DFT results

According to r2SCAN+rVV10 with HSE06 band edges, orthorhombic strontium pyroniobate (010) contacted by cubic ruthenium aluminide (100) (remark: this method failed a lab check: a barrier's change between two metals on one substrate) has a Schottky barrier height for electrons of -0.07 eV and a Schottky barrier height for holes of 4.12 eV.
According to PET-OMat-S (machine-learned potential), Sn substituting for Cr in C15 NbCr2 [Fd-3m] (1 in 16) has a substitution energy of 0.48 eV.
According to r2SCAN, La2Mg4NiRu intermetallic [#38] has a CIE 1976 lightness of 80, a CIELAB a* (+ red, − green) of 0.00, a b* coordinate in CIELAB colour space of -1 and a chroma C* of 1.
According to G0W0+BSE, cadmium titanium tungsten oxide (CdTiWO6) [#149] has a ground-state direct-exciton binding energy of 0.486 eV and an index of refraction at 589 nm (excitons included) of 2.387.
At the r2SCAN+rVV10 level, cubic indium phosphide (110) grown on cubic zinc selenide (110) shows a work of separation per unit interface area of 1.40 J m-2, a d_min across the interface of 2.32 Å and a dipole at the interface of -0.10 eV.
At the r2SCAN level, Ni2SiP [#14] shows a ρλ along the worst axis of 12.6 ×10⁻¹⁶ Ω m².
According to PBEsol, Co9AlGa2 [Immm] has a magnetization M of 1.00 μ_B/atom.
At the TASK level, Sr4N2HBr [R-3m] shows a calculated bandgap energy of 3.19 eV.